Simulation summary

wolframite InTaO4, r2SCAN-optimized structure by LC-ωPBE => computed least direct gap 11.09 eV
cubic CdO2 by r²SCAN => magnetic moment 0.00 μB/atom